DFT results

We ran r2SCAN on hexagonal Ti₂CrB₆ [P6/mmm] and found that its colour CIELAB (L*) is 77, its colour CIELAB (a*) is -1, its colour CIELAB (b*) is 2 and its colour CIELAB (C*) is 3.